Crystal & Space group & System & Theory & Lattice thermal conductivity in its best direction at 600 K by the Boltzmann equation in r2SCAN [W/(m K)] & Mean lattice thermal conductivity with one isotope of each element at 600 K by the Boltzmann equation in r2SCAN [W/(m K)] & Share of the heat-carrying phonons' scattering that is by four-phonon collisions at 600 K by the Boltzmann equation in r2SCAN [%] & Free path beyond which half of the heat is carried at 600 K by the Boltzmann equation in r2SCAN [nm] \\
\hline
MgBe$_{2}$V$_{2}$O$_{8}$ & P$\bar{3}$ & temperature: 600 & r²SCAN & 6.75 & 6.23 & 10 & 19.1 \\